DFT results

hexagonal Mg$_3$Zr$_4$ (space group P6$_3$/m)
functional: DFT (r2SCAN)
R(450 nm): 61 %
R(550 nm): 57 %
R(633 nm): 55 %
R(650 nm): 56 %

orthorhombic Zr$_3$Ir$_2$PdZn$_2$Al (space group Amm2)
functional: DFT (r2SCAN)
R(450 nm): 54 %
R(550 nm): 56 %
R(633 nm): 51 %
R(650 nm): 51 %

tetragonal W$_5$Mo$_4$Cr (space group P4/mmm)
functional: DFT (r2SCAN)
R(450 nm): 57 %
R(550 nm): 54 %
R(633 nm): 54 %
R(650 nm): 55 %

tetragonal CaMnIrSi$_2$ (space group I$\bar{4}$m2)
functional: DFT (r2SCAN)
R(450 nm): 41 %
R(550 nm): 51 %
R(633 nm): 50 %
R(650 nm): 50 %

Mg3Ru2ZnSn3 (space group P-62m)
functional: DFT (r2SCAN)
R(450 nm): 49 %
R(550 nm): 48 %
R(633 nm): 48 %
R(650 nm): 49 %

monoclinic HfTa$_4$Mo (space group C2/m)
functional: DFT (r2SCAN)
R(450 nm): 47 %
R(550 nm): 51 %
R(633 nm): 57 %
R(650 nm): 59 %

orthorhombic Y$_2$RhIrGe$_2$ (space group Pmc2$_1$)
functional: DFT (r2SCAN)
R(450 nm): 43 %
R(550 nm): 45 %
R(633 nm): 40 %
R(650 nm): 41 %

tetragonal CaRu$_2$AsP (space group I4mm)
functional: DFT (r2SCAN)
R(450 nm): 43 %
R(550 nm): 47 %
R(633 nm): 45 %
R(650 nm): 44 %